DFT results

| compound | space group | functional | remark | result |
|---|---|---|---|---|
| Ca2Rh2In3 | C2/m | r²SCAN | - | elastic constant (C44) 67.7 GPa; elastic constant (C55) 34.0 GPa; elastic constant (C66) 24.4 GPa; elastic constant (C15) 1.5 GPa; elastic constant (C25) 8.2 GPa; elastic constant (C35) 18.7 GPa |
| Sr6Pd2Cu | C2/m, No. 12 | r2SCAN+rVV10 | - | elastic constant (C46) -0.3 GPa |
| Fm-3m Pb(100) on Fddd SrN6(113), fit 2 | - | r2SCAN+rVV10 | this method failed a lab check: work of separation | work of separation 0.297 J/m² |
| C14H8N6O2 | P2_1/c, No. 14 | r2SCAN+rVV10 | - | electrons per atom (filled shells, C 2p) 2.5; band centre from the valence band top (filled shells, C 2p) -5.25 eV; electrons per atom (filled shells, H 1s) 0.7; band centre from the valence band top (filled shells, H 1s) -6.38 eV; electrons per atom (filled shells, O 2p) 4.1; band centre from the valence band top (filled shells, O 2p) -5.60 eV |